{"compound": "Zn3Si", "space_group": "Cmmm", "method": "BEEF-vdW", "volume of the conventional unit cell [Å³]": 124.5, "number of atoms in the cell": 8}
{"compound": "MnGeAs2", "space_group": "I-42d", "method": "vdW-DF2", "volume of the unit cell (16 atoms) [Å³]": 414.7}
{"compound": "C19H18N2O", "space_group": "Cc", "method": "r²SCAN+rVV10", "unit cell volume [Å³]": 1422, "number of atoms in the cell": 160}
{"compound": "K3SbSe3", "space_group": "R3m", "method": "SevenNet-0 (machine-learned potential)", "cell volume (hexagonal axes, Z = 3) [Å³]": 741.7}
{"compound": "C10H18Br2N4S2Sn", "space_group": "P-1", "method": "r²SCAN+D3(BJ)", "unit cell volume [Å³]": 411.7, "number of atoms in the cell": 37}
{"compound": "GeSb2SeTe3", "space_group": "Imm2", "method": "PBEsol", "cell volume V [Å³]": 420.3, "number of formula units Z": 2}
{"compound": "PdAu", "space_group": "Pm-3m", "method": "MACE-MPA-0 (machine-learned potential)", "volume of the conventional unit cell [Å³]": 33.75, "number of formula units Z": 1}
{"compound": "CaRhAl", "space_group": "Pnma", "method": "r2SCAN", "volume of the conventional unit cell [Å³]": 232.1, "number of atoms in the cell": 12}
{"compound": "Li2Mg3ZrO6", "space_group": "C2/m", "method": "HSE06", "unit cell volume [Å³]": 459.4, "number of formula units Z": 4}
{"compound": "Li3NbS4", "space_group": "P-43m", "method": "SCAN", "unit-cell volume [Å³]": 221.6, "number of formula units Z": 1, "volume per atom [Å³]": 27.70}
{"compound": "CsCo2FeO6", "space_group": "I-42d", "method": "r²SCAN+U", "unit cell volume (Z = 4) [Å³]": 821.2}
{"compound": "HgZn2S3", "space_group": "P3m1", "method": "Stillinger-Weber (force field)", "volume of the unit cell [Å³]": 128.9, "number of atoms in the cell": 6}
{"compound": "ThSF2", "space_group": "Pmmn", "method": "r2SCAN", "conventional cell volume [Å³]": 129.9, "number of atoms in the cell": 8}
{"compound": "Cs2KHS2O8", "space_group": "C2/m", "method": "PBEsol", "volume of the conventional unit cell (Z = 2) [Å³]": 472.9}
{"compound": "ScRh2Zn3", "space_group": "P-3m1", "method": "r2SCAN", "volume of the conventional unit cell [Å³]": 87.48, "number of atoms in the cell": 6}
{"compound": "NaSrCaF5", "space_group": "P212121", "method": "r2SCAN", "conventional cell volume [Å³]": 448.6, "number of formula units Z": 4}
{"compound": "HMnCl3", "space_group": "P-1", "method": "rVV10", "remark": "not the ground state", "volume of the conventional unit cell [Å³]": 206.8, "number of formula units Z": 2, "volume per atom [Å³]": 20.68}
{"compound": "MgGeZnSe3", "space_group": "P3m1", "method": "PBEsol", "conventional cell volume [Å³]": 120.7, "number of atoms in the cell": 6}
{"compound": "AgAuAl2O4", "space_group": "C2", "method": "rev-vdW-DF2", "cell volume [Å³]": 264.5, "number of formula units Z": 2, "volume per atom [Å³]": 16.53}
{"compound": "InGa2AlSb4", "space_group": "P1", "method": "PET-OMat-S (machine-learned potential)", "volume of the conventional unit cell [Å³]": 252.9, "number of formula units Z": 1, "volume per atom [Å³]": 31.62}
{"compound": "Sr2YTaO6", "space_group": "P21/c", "method": "PBEsol", "unit-cell volume [Å³]": 278.5, "number of formula units Z": 2, "volume per atom [Å³]": 13.92}
{"compound": "CaCdF4", "space_group": "Cmmm", "method": "SevenNet-l3i5 (machine-learned potential)", "volume of the unit cell [Å³]": 194.6, "number of atoms in the cell": 12, "volume per atom [Å³]": 16.21}
{"compound": "La3GeTe2", "space_group": "Immm", "method": "r²SCAN+D4", "cell volume V (Z = 2) [Å³]": 396.5}
{"compound": "Mg4TaNbO9", "space_group": "P3c1", "method": "PET-OMat-S (machine-learned potential)", "cell volume [Å³]": 334.3, "number of atoms in the cell": 30, "volume per atom [Å³]": 11.14}